r²SCAN run on BeBH₄ (space group C2/m, No. 12) (remark: the crystal is unstable) finished: average energy required to remove all H₂ = 0.07 eV per molecule